DFT results

Compound  Space group  System  Functional  Remark  Result
Mg2GeS2Cl2  P21/m, #11  -  r²SCAN  -  magnetic moment per atom 0.0 μ_B/atom
Hf5CN4  R-3m, #166  -  SevenNet-0 (machine-learned potential)  -  bulk modulus B 267 GPa
Pb3F5Br  Cmc21, #36  P = 4.5 GPa  DFT-LDA  doubtful  average electron effective mass 0.74 m0
yttrium scandium indium nitride (Y2ScInN4)  R-3m, #166  -  GGA-PBEsol  -  lowest zone-centre optic mode frequency (negative when imaginary) 93.37 cm^-1; mean electronic dielectric constant ε∞ 9.879; orientationally averaged refractive index in the long-wavelength limit 3.143
MgAgSb  F-43m  -  GGA-PBEsol  -  DOS near EF (about ±0.4 eV) 0.168 states/eV per atom; highest zone-center phonon frequency of the computed cell 196.8 cm^-1
cesium cobalt oxide (Cs2CoO3)  C2/m, #12  -  r2SCAN+U  -  crystal density 4.29 g/cm3; formation energy ΔEcp relative to the most competing phases 68 meV atom⁻¹
epsilon-iron monosilicide  -  -  GGA-PBE  -  V/N 11 Å³ per atom
TlSbO3  P63mc  -  r2SCAN+rVV10  -  crystal density 6.85 g/cm3; formation energy ΔEcp relative to the most competing phases 250 meV atom⁻¹; cohesive energy 3.92 eV/atom